DFT results

DFT-r2SCAN gives the (10-1) surface of Ta11Al4 in P2/m (remark: on the Ta3Al side of (10−1), next to Ta) an E$_a$(H$_2$* dissociation, r2SCAN) of 0.00 eV and a final-state energy for H$_2$ dissociation onto adjacent sites (r2SCAN) of -2.16 eV.